CrB-type HfNi | PBEsol+DMFT | Sommerfeld parameter γ 2.990 mJ/(mol K²)
orthorhombic tungsten chromium boride (W₃CrB₄) (space group Imm2, #44), -1.5% uniaxial strain along [100] | PBEsol+DMFT | Sommerfeld parameter γ 10.608 mJ/(mol K²)